Sc$_{2}$TiO$_{5}$ [Cmcm] (+0.8% biaxial strain in the (001) plane) was studied in DFT (r2SCAN), where its maximum distance from Sc to its first-shell neighbors equals 2.240 Å and its out-of-plane strain ε$_{⊥}$ for the (001) orientation equals -0.525 %.